Computed values

Crystal	Space group	System	Functional	Remark	Result
ScCo2B4	Immm	-	r2SCAN meta-GGA	-	nearest neighbours (B–B) 1.75 Å; nearest neighbours (Co–B) 2.02 Å; nearest neighbours (Sc–B) 2.41 Å
NpSbTe	#129	-	r2SCAN+rVV10	-	field gradient Vzz (Sb) -43.0 ×10²¹ V/m²; field gradient's asymmetry (Sb) 0.02; quadrupole coupling size (Sb) 565 MHz; highest NQR line (Sb) 170 MHz; field gradient Vzz (Te) -3.35 ×10²¹ V/m²; field gradient's asymmetry (Te) 0.20
LaNi5In	#194	-	r2SCAN meta-GGA	-	density 8.75 g/cm³; energy above competing phases 0 meV/atom; cohesive energy 4.49 eV/atom; states at Fermi level 0.80 per eV per atom
MnZrF6	R-3	-	DFT (PBEsol)	-	bulk modulus 13 GPa
YWN3(100)	#11	top layer N, then Y, from the bulk band edges	HSE06 hybrid DFT	-	surface ionization energy 5.51 eV
PrScTeO6	#163	-	r2SCAN shifted to the HSE06 gap	-	refractive index at 589 nm (across c) 1.93; refractive index at 589 nm (along c) 1.87
BiGaO3	#54	-	r2SCAN meta-GGA	-	theoretical band gap 2.38 eV
In2GaNpCl6	R3	-	r2SCAN+rVV10	-	energy above hull 124 meV/atom; cohesive energy 3.60 eV/atom; density 4.21 g/cm³; formation energy with spin-orbit coupling -1.466 eV/atom
hessite (Ag2Te)	-	electrons	HSE06+SOC	-	Seebeck coefficient at 900 K (doping 1e+18 per cm³) -17 μV/K; Seebeck coefficient at 900 K (doping 1e+19 per cm³) -39 μV/K
dolomite-type MgSn(BO3)2	-	neutral magnesium vacancy defect (VMg), Mg-rich	r2SCAN meta-GGA	-	formation energy 11.11 eV
Ba2LuSbO6	Fm-3m	(100) surface, ending in LuSbO4 over O, from the bulk band edges	r2SCAN meta-GGA	-	surface electron affinity 1.44 eV
Ag2HgSiSe2S2	Fmm2	-	r2SCAN meta-GGA	-	vibrational free energy (50 K) 29 meV/atom; vibrational free energy (100 K) 22 meV/atom; vibrational free energy (200 K) -5 meV/atom; vibrational free energy (298 K) -42 meV/atom; vibrational free energy (600 K) -199 meV/atom; vibrational free energy (1000 K) -465 meV/atom
Sr4Ca3Co4Sn(PO4)8	#1	element: Co	PBEsol+U+V	-	mean U by linear response 7.65 eV; mean V to the ligands by linear response 0.95 eV; d share of the valence-band top by PBEsol+U+V 1 %
orthorhombic perovskite YScO3(100)	-	top layer 2 O, then YO	r2SCAN meta-GGA	-	filled surface states above valence top 0.28 eV; empty surface states below conduction bottom 0.84 eV; tensile surface stress averaged over directions 0.7 N/m
RbLi7O4	#215	-	HSE06+BSE	-	binding energy of the lowest direct exciton 1.115 eV; energy of the lowest bright exciton 4.286 eV; refractive index at 589 nm with excitons 1.915
C10H14Cu2I2N4Se2	P21/c	-	r2SCAN+rVV10	-	electrons per atom (filled shells, Cu 3d) 9.8; band centre from the valence band top (filled shells, Cu 3d) -1.21 eV; electrons per atom (filled shells, C 2p) 2.6; band centre from the valence band top (filled shells, C 2p) -6.80 eV; electrons per atom (filled shells, N 2p) 2.6; band centre from the valence band top (filled shells, N 2p) -6.89 eV
MnPd6Ga2	#12	-	r2SCAN meta-GGA	-	field gradient Vzz (Mn) -2.61 ×10²¹ V/m²; field gradient's asymmetry (Mn) 0.40; quadrupole coupling size (Mn) 20.8 MHz; highest NQR line (Mn) 6.06 MHz; field gradient Vzz (Ga) -1.61 ×10²¹ V/m²; field gradient's asymmetry (Ga) 0.21
Sr2ZnAl2	#71	-	r2SCAN meta-GGA	-	formation energy -0.21 eV/atom
Fe4NiRh5	#123	-	r2SCAN meta-GGA	-	plasma frequency 5.04 eV; rms Fermi velocity 5.20 ×10⁵ m/s; resistivity times mean free path 14.2 ×10⁻¹⁶ Ω m²; lowest plasma frequency 4.68 eV; highest plasma frequency 5.21 eV; resistivity times mean free path along best axis 11.8 ×10⁻¹⁶ Ω m²
AcWN3	#76	no spin	HSE06 hybrid DFT	-	theoretical least direct gap 2.30 eV; density 11.21 g/cm³
K2PuW3O12	R-3m	-	r2SCAN+U	-	energy above hull 80 meV/atom; density 6.05 g/cm³
CrRuRh4	#12	-	r2SCAN meta-GGA	-	states at the Fermi level per eV per atom of its element (Cr 3d) 0.78; states at the Fermi level per eV per atom of its element (Ru 4d) 0.93; states at the Fermi level per eV per atom of its element (Rh 4d) 0.82
Ca3La2UP6	#12	-	HSE06 hybrid DFT	-	theoretical least direct gap 1.24 eV; theoretical band gap with spin-orbit coupling 1.17 eV; theoretical least direct gap with spin-orbit coupling 1.17 eV
InSbS4	#74	-	r2SCAN meta-GGA	may be too low, without LO-TO splitting	highest phonon frequency 346 cm-1
Sc5Bi2Sb2	#64	-	r2SCAN meta-GGA	-	plasma frequency 1.37 eV; rms Fermi velocity 2.08 ×10⁵ m/s; resistivity times mean free path 57.8 ×10⁻¹⁶ Ω m²; lowest plasma frequency 1.30 eV; highest plasma frequency 1.44 eV; resistivity times mean free path along best axis 53.4 ×10⁻¹⁶ Ω m²
La2Ni4InGa3	#115	neutral native lanthanum interstitial (La_{i}), 30-atom cell, from the pure elements	DFT (PBEsol)	-	formation energy 2.31 eV
stannite-type Cu2HgSnTe4	-	+3% biaxial strain in the (100) plane	DFT (PBEsol)	-	volume 30.1 Å³/atom
Ta-terminated Ta2N(10−11) (ε-Fe2N structure) with a Pd(111) overlayer	-	-	r2SCAN+rVV10	-	spacing 1.54 Å
Ag2SbTe5	#2	-	r2SCAN+rVV10	-	nearest neighbours (Ag–Te) 2.76 Å; nearest neighbours (Sb–Te) 3.02 Å
In5As3Se3	Pmm2	-	r2SCAN+SOC	The undoped crystal's own electrons and holes change the coefficient by 10 μV/K or more up to 10¹⁹ per cm³ at 600 K and up to 10¹⁹ at 900 K, and the second set's often at heavier doping and lower temperature too. Those values, of which some even have their sign reversed, hang on the gap, and on giving electrons and holes the same relaxation time. r2SCAN usually makes a gap too narrow. HSE06 gives these bands a gap of 0.85 eV	undoped conductivity over relaxation time (c, 300 K) 0.00052 ×10¹⁸ per Ω m s; undoped conductivity over relaxation time (c, 600 K) 0.073 ×10¹⁸ per Ω m s; undoped conductivity over relaxation time (c, 900 K) 0.44 ×10¹⁸ per Ω m s
Hf2Ni3CuAl2(11-20)	#156	6.1 Å film	HSE12s	-	theoretical band gap 0.00 eV
RbGdZnS3	#63	-	r2SCAN+rVV10	-	field gradient Vzz (Rb) 1.63 ×10²¹ V/m²; field gradient's asymmetry (Rb) 0.50; quadrupole coupling size (Rb) 5.27 MHz; highest NQR line (Rb) 2.74 MHz; field gradient Vzz (Gd) 7.84 ×10²¹ V/m²; field gradient's asymmetry (Gd) 0.40